Computed values

| crystal | space group | functional | result |
|---|---|---|---|
| monoclinic MnCo₄Ni intermetallic | P2/m, monoclinic | GGA-PBEsol | unit cell volume 63.24 Å³; number of atoms in the cell 6 |
| tetragonal calcium thallium lead hydride (CaTl₅PbH) | P4/nmm, tetragonal | r²SCAN+rVV10 | unit cell volume (Z = 2) 414.7 Å³; volume per atom 25.92 Å³ |
| Rb2SiO3 | Cmcm | r²SCAN+rVV10 | unit cell volume (Z = 4) 432.0 Å³ |
| cubic cesium magnesium triiodide | Pm3̄m, cubic | r²SCAN+rVV10 | unit cell volume (Z = 1) 196.5 Å³; volume per atom 39.30 Å³ |
| monoclinic Ga₅Al₃SiO₁₄ | Cm, monoclinic | r²SCAN | unit cell volume 458.6 Å³; number of atoms in the cell 46; volume per atom 9.970 Å³ |
| monoclinic H₂MgHgO₂F₂ | Pm, monoclinic | GGA-PBEsol | unit cell volume 83.68 Å³; number of formula units Z 1 |
| monoclinic KUO₂(SO₄)(OH)·H₂O | P2₁/c, monoclinic | r²SCAN | unit cell volume (Z = 4) 691.0 Å³; volume per atom 12.34 Å³ |
| cubic lithium zinc germanide (Li₂ZnGe) | F4̄3m, cubic | rVV10 | unit cell volume 239.5 Å³; number of atoms in the cell 16 |
| wurtzite cadmium(II) selenide | P6₃mc, hexagonal | PBE+D4 | unit cell volume 116.2 Å³; number of atoms in the cell 4 |
| AuSi2P3 | Imm2 | PBEsol+D3(BJ) | unit cell volume 220.9 Å³; number of atoms in the cell 12; volume per atom 18.41 Å³ |
| orthorhombic TiNiSi | Pnma | GGA-PBEsol | unit cell volume (Z = 4) 153.5 Å³ |
| tetragonal V₄Se₅S₄I₄ | P4/nmm, tetragonal | r²SCAN+D4 | unit cell volume (Z = 2) 1008 Å³ |
| orthorhombic GaInPAs | Ima2, orthorhombic | r²SCAN | unit cell volume 774.7 Å³; number of atoms in the cell 32 |
| tetragonal BaCa₄Cd intermetallic | P4/mmm, tetragonal | MACE-MPA-0 (machine-learned potential) | unit cell volume 244.6 Å³; number of atoms in the cell 6; volume per atom 40.77 Å³ |
| PbSrNF | R3m | PBE+SOC | unit cell volume (hexagonal axes) 258.1 Å³; number of formula units Z 3; volume per atom 21.51 Å³ |
| Mg2ZnO3 | Cmcm | HSE | unit cell volume (24 atoms) 226.6 Å³ |
| orthorhombic dimagnesium silicate | Cmc2₁, orthorhombic | LC-ωPBE | unit cell volume (28 atoms) 241.3 Å³; volume per atom 8.619 Å³ |
| cubic lutetium mercury sulfide (Lu₂HgS₄) | Fd3̄m, cubic | GGA-PBE | unit cell volume 1385 Å³; number of formula units Z 8; volume per atom 24.73 Å³ |
| Mn2IrCo3Ga2 | P-4m2 | PET-OMat-S (machine-learned potential) | unit cell volume 98.05 Å³; number of atoms in the cell 8 |
| orthorhombic Bi₂Al₃P₃S₃ | Pmm2, orthorhombic | r²SCAN | unit cell volume (Z = 1) 284.1 Å³ |
| LiLuS2 | R-3m | r²SCAN+rVV10 | unit cell volume (hexagonal axes, 12 atoms) 230.4 Å³ |
| cubic TiPd₇ intermetallic | Fm3̄m, cubic | HSE | unit cell volume 475.2 Å³; number of atoms in the cell 32 |
| Nb3P | P42/n | r²SCAN | unit cell volume 526.1 Å³; number of atoms in the cell 32; volume per atom 16.44 Å³ |
| tetragonal silver zinc lead telluride (Ag₂ZnPbTe₄) | I4̄2m, tetragonal | r²SCAN | unit cell volume (16 atoms) 528.2 Å³ |
| cubic tungsten cobalt germanide (WCo₆Ge) | Fm3̄m, cubic | r²SCAN | unit cell volume 363.8 Å³; number of formula units Z 4 |
| cubic bismuth aluminum nitride (BiAl₃₁N₃₂) | P4̄3m, cubic | r²SCAN | unit cell volume 684.2 Å³; number of atoms in the cell 64; volume per atom 10.69 Å³ |
| tetragonal Li₁₀Ba₅Ge₄SiO₂₀ | I4̄, tetragonal | r²SCAN | unit cell volume 1030 Å³; number of formula units Z 2 |
| triclinic gallium tantalum oxide (Ga₂TaO₅) | P1̄, triclinic | r²SCAN | unit cell volume (Z = 4) 374.1 Å³ |
| monoclinic zirconium tantalum selenide (ZrTaSe₄) | P2/m, monoclinic | r²SCAN+rVV10 | unit cell volume (6 atoms) 141.9 Å³ |
| hexagonal ScBN₂ | P6̄m2, hexagonal | optB86b-vdW | unit cell volume (Z = 1) 43.77 Å³ |
| rhombohedral IrPt intermetallic | R3̄m, rhombohedral | TM | unit cell volume (hexagonal axes, Z = 3) 87.30 Å³; volume per atom 14.55 Å³ |
| orthorhombic LaAu intermetallic | Cmcm, orthorhombic | vdW-DF-cx | unit cell volume 213.7 Å³; number of formula units Z 4; volume per atom 26.71 Å³ |